First-principles data

Crystal & Space group & Method & Harmonic heat capacity at 298 K by r2SCAN [J/(mol K)] \\
\hline
BaAgSb & #194 & r2SCAN+rVV10, harmonic, at constant volume & 73.5 \\
La6Sn3O2 & #139 & r2SCAN, harmonic, at constant volume & 263 \\
Ba2SrTeO6 & #148 & r2SCAN, harmonic, at constant volume & 203 \\
MgBeSi2N4 & Pmn21 & r2SCAN, harmonic, at constant volume & 110.4 \\
Zr5NiSb3 & #193 & r2SCAN, harmonic, at constant volume & 214.2 \\
CuBe2GaTe4 & #121 & r2SCAN+rVV10, harmonic, at constant volume & 179.2 \\
Mn3Co4Sn & #139 & r2SCAN, harmonic, at constant volume & 181.6 \\
La2Si3O9 & P63/m & r2SCAN, harmonic, at constant volume & 237 \\